When a (001)-cut slab of Au3Ag4 (thickness of about 12 Å, with substitution of the outermost Ag by Pd) is calculated with PBEsol, the mean distance to the nearest neighbour is 2.741 Å, the height between the outermost atoms is 10.59 Å and the distance from a replaced site to the nearest atom of the rest of the film is 2.716 Å. When NiRu2Ir3 (P21/m) is calculated with r2SCAN, the mean interband ε2 from 800 to 2500 nm is 123. We ran MACE-MPA-0 (machine-learned potential) on Cs2CdGeTe4 (I-42m) (remark: without LO-TO splitting) and found that its highest zone-center phonon frequency is 203 cm⁻¹. We ran r2SCAN on Nb5ZnSn3 (P63/mcm) and found that its states at the Fermi level per eV per atom of its element (Nb 4d) is 1.00, its states at the Fermi level per eV per atom of its element (Zn 3d) is 0.041, its states at the Fermi level per eV per atom of its element (Sn 5s) is 0.008 and its states at the Fermi level per eV per atom of its element (Sn 5p) is 0.099. When ScTa4C4 (C2/m) is calculated with r2SCAN, the net magnetic moment is 0.00 μB per atom. When UGeS (P4/nmm) is calculated with r2SCAN, the density is 8.97 g/cm³. In the lab, it shows a density of 9.43 g/cm³ (tetragonal, X-ray density). We ran r²SCAN+U on Mg3MnO4 (I4/mmm) and found that its calculated least direct gap is 3.11 eV. When the point defect Rb_{Cs} in Cs2Co3S4 (C2/m) (substituted fraction x = 1/8) is calculated with r²SCANh, the calculated widest gap near the Fermi level is 1.655 eV, the calculated gap between filled and empty levels is 1.655 eV, the net spin moment of the cell is 36 μB and the largest spin moment on one atom is 2.579 μB. We ran HSE06 on Mg4P6As12S (I-43m) and found that its formation energy is -0.02 eV per atom. When Ag2InGaSe4 (I-4) is calculated with r2SCAN, the bulk modulus is 54 GPa. We ran r²SCAN+rVV10 on SrMn2P2 (I4/mmm) and found that its formation energy is -1.00 eV per atom. When CsYO2 (P63/mmc) (temperature: 300) is calculated with Boltzmann equation in PET-MAD, on a structure that the potential relaxed and DFT didn't, the share of the lattice thermal conductivity that is tunnelling between modes at 300 K by the Boltzmann equation in a learned potential is 2.39 %, the share of the heat-carrying phonons' scattering that is by four-phonon collisions at 300 K by the Boltzmann equation in a learned potential is 12.1 %, the free path beyond which half of the heat is carried at 300 K by the Boltzmann equation in a learned potential is 21.3 nm, the lattice thermal conductivity along a at 300 K by the Boltzmann equation in a learned potential is 9.36 W/(m K), the lattice thermal conductivity along b at 300 K by the Boltzmann equation in a learned potential is 9.36 W/(m K) and the lattice thermal conductivity along c at 300 K by the Boltzmann equation in a learned potential is 5.08 W/(m K). We ran r2SCAN on Ac3MoN5 (I4/mcm) and found that its volume is 17.2 Å³ per atom. When ScBe4C2N (R3m) is calculated with r2SCAN, the shear modulus is 200 GPa and the Young's modulus is 451 GPa. When TiHf3SSe7 (P3m1) is calculated with r²SCAN+D3(BJ), the formation energy is -1.52 eV per atom. When Sr3WN4 (Pmn21) is calculated with r2SCAN, the largest longitudinal e is 1.26 C/m², the largest longitudinal d is 42.7 pC/N, the largest shear d is 48.2 pC/N, the size of hydrostatic d is 9.9 pC/N, the largest longitudinal g is 244 mV m/N and the largest thickness coupling k2 is 16.3 %. When Mg4SSe2Te (P-4m2) is calculated with PBEsol, the volume is 26.8 Å³ per atom. We ran r2SCAN on VMo2 (Cmcm) and found that its field gradient Vzz (V) is 0.12 ×10²¹ V/m², its field gradient's asymmetry (V) is 0.44, its quadrupole coupling size (V) is 0.157 MHz and its highest NQR line (V) is 0.033 MHz. When KTa2Te4 (C2/m) is calculated with r²SCAN+rVV10, the bulk modulus is 37 GPa. When BaRh2In5 (Immm) is calculated with r2SCAN, the calculated band gap is 0.00 eV. We ran r²SCAN+rVV10 on Ba2AuAl (R3m) and found that its exfoliation energy is 29.3 meV/Å², its exfoliation energy is 134 meV/atom, its layer states at Fermi level is 0.20 per eV per atom, its layer band overlap is 0.20 eV and its layer work function is 2.40 eV. We ran r²SCAN+U on TlPbCeBr6 (P-31c) and found that its sizes of spin moments (with spin-orbit coupling, Ce) is 1.00 μB and its net spin moment (with spin-orbit coupling) is 0.99 μB per formula unit. We ran r²SCAN with HSE06 band edges on the point defect N_{O} in bismuth(III) selenite (P21/c) (atomic position 4e: 0.49, 0.03, 0.3) and found that its zero phonon line (electron capture at charge 0) is 3.24 eV, its relaxation energy (electron capture at charge 0) is 1.16 eV, its mean phonon energy (electron capture at charge 0) is 46 meV, its lower bound on the Huang Rhys factor (electron capture at charge 0) is 25.4, its classical barrier to nonradiative capture (electron capture at charge 0) is 0.93 eV and its emission peak if radiative (electron capture at charge 0) is 2.08 eV. We ran r2SCAN on GaRhF6 (R-3) and found that its mean phonon frequency (Ga) is 255 cm-1, its mean phonon frequency (Rh) is 262 cm-1 and its mean phonon frequency (F) is 347 cm-1. When Sc3NiN (Cmcm) is calculated with r2SCAN, the site moments (Ni) is 0.05 μB. When CdCr2SnO6 (R3) is calculated with r²SCAN+U, the formation energy is -2.00 eV per atom. When SbAs3O4F4 (P1) is calculated with rVV10, the hole mass (harmonic mean over directions) is 1.774 m_e, the shear modulus (Hill average) is 10.46 GPa, the Young's modulus (Hill average) is 26.20 GPa, the highest zone-centre vibration of the computed cell is 714.0 cm⁻¹, the energy of mixing from AsOF and SbOF in the P21 structure is 1.903 meV/atom and the Poisson's ratio (Hill average) is 0.252. When ErAs (100)/KNbO3 (100) is calculated with r²SCAN+rVV10 with HSE06 band edges (remark: this method failed a lab check: a barrier's change between two metals on one substrate; 4f levels left out), the electron barrier is -0.02 eV and the hole barrier is 3.31 eV. We ran r2SCAN on Ti3Sn (I4/mmm) and found that its field gradient Vzz (Sn) is 2.13 ×10²¹ V/m² and its field gradient's asymmetry (Sn) is 0.20. We ran PBEsol on CaAgGa2Si (Imm2) and found that its lowest optical phonon at the zone centre (negative if imaginary) is 54.98 cm⁻¹, its electron-phonon coupling constant λ is 0.324 and its electrons' mean free path at 300 K is 13.30 nm. We ran r2SCAN on Fe2TaGa (Fm-3m) and found that its calculated band gap is 0.00 eV. We ran r²SCAN+rVV10 on La3InS6 (R-3) and found that its bulk modulus is 61 GPa.